GdCr4O12 (space group #146) was studied in r2SCAN+U, where its cell volume V (hexagonal axes, Z = 3) equals 813.4 Å³.

Within DFT (r2SCAN), RaIr2P2 (space group #154) is found to have a cell volume V (Z = 3) of 304.2 Å³ and a volume per atom of 20.28 Å³.

Within PET-OMat-S (machine-learned potential), stannite-type Cu2ZnSiTe4 is found to have a cell volume V (16 atoms) of 436.2 Å³.

Within DFT (r2SCAN), In2Ga2PSb3 (space group #166) is found to have a cell volume V (hexagonal axes) of 576.8 Å³ and a number of atoms in the cell of 24.

Within DFT (r2SCAN), SrMgIn2 (space group #225) is found to have a cell volume V (Z = 4) of 440.9 Å³ and a volume per atom of 27.56 Å³.

NaGeSbO5 (space group #15) was studied in hybrid DFT (HSE06), where its cell volume V (Z = 4) equals 397.1 Å³ and its volume per atom equals 12.41 Å³.

niobium dioxide (NbO2) (space group #205) was studied in DFT-PBEsol, where its cell volume V (12 atoms) equals 127.3 Å³.

Within DFT (r2SCAN), IrV3O9 (space group P-31c) is found to have a cell volume V (52 atoms) of 924.0 Å³.

Within DFT-PBEsol, TiRuCN (space group #166) is found to have a cell volume V (hexagonal axes) of 232.1 Å³ and a number of atoms in the cell of 24.

Within r2SCAN+U+rVV10, molybdenum(II) chloride (MoCl2) (space group #12) is found to have a cell volume V of 306.8 Å³ and a number of atoms in the cell of 12.

Within DFT (r2SCAN), NiVO4 (space group #12) is found to have a cell volume V of 262.5 Å³, a number of formula units Z of 4 and a volume per atom of 10.94 Å³.

Within DFT (r2SCAN), Ti2VAu (space group #131) is found to have a cell volume V (Z = 2) of 124.7 Å³ and a volume per atom of 15.59 Å³.

Within DFT-PBE, cesium sulfide (Cs2S) (space group #136) is found to have a cell volume V of 335.6 Å³ and a number of formula units Z of 2.

Lu2N (space group #164) was studied in DFT-PBEsol, where its cell volume V equals 54.85 Å³, its number of atoms in the cell equals 3 and its volume per atom equals 18.28 Å³.

Within DFT (r2SCAN), Ba3YN3 (space group #194) is found to have a cell volume V (14 atoms) of 382.5 Å³.

Within hybrid DFT (HSE06), CdZnGe2P4 (space group I-4) is found to have a cell volume V (16 atoms) of 340.5 Å³ and a volume per atom of 21.28 Å³.